Calculated properties

Formula & Space group & Case & Theory & Result \\
\hline
zinc-blende CdTe & F-43m & -3% uniaxial strain along [001] & PET-OMat-S (machine-learned potential) & energy relative to the unstrained cell 2.064 meV/atom; uniaxial stress, positive in tension -0.624 GPa \\
ScCl3 & No. 148 & - & r2SCAN & magnetic moment 0.00 μB per atom \\